compound  space group  case  theory  largest local spin magnetic moment μ_spin [μB]
Cs₂FeF₆  P3̄m1  AFM, alternating (101̄0) planes  DFT (r2SCAN)  3.609